DFT results

| crystal | symmetry | functional | remark | total magnetic moment per formula unit [μB] |
|---|---|---|---|---|
| orthorhombic NpCoCsS₃ | Cmcm | r²SCAN+rVV10 | - | 0.00 |
| tetragonal AgPt₅P | P4/mmm | r²SCAN+rVV10 | - | 0.00 |
| cubic RuGaSr₂O₆ | Pm-3m | HSE06 | - | 1.5 |
| rhombohedral BiSbTeSe₂ | R3m | optB86b-vdW | - | 0.00 |
| tetragonal Zn₂Mn₂N | P4/mmm | r2SCAN | - | 0.00 |
| SrCaTiO4 | I4mm | r2SCAN | - | 0.00 |
| rhombohedral IrCo | R-3m | r2SCAN | not the ground state | 2.36 |
| orthorhombic Zr₂LuN₃ | Immm | r2SCAN | - | 0.00 |
| Co2HfSnO6 | P21/c | r²SCAN+U+rVV10 | - | 0.00 |
| tetragonal NiCo₅Ti₄ | P4/mmm | PBE | doubtful | 3.72 |
| Tl4Sn3O8 | P-3m1 | r2SCAN | - | 0.00 |
| monoclinic SnFe₅ | P2/m | v2-sregTM | another spin order may be lower | 11.68 |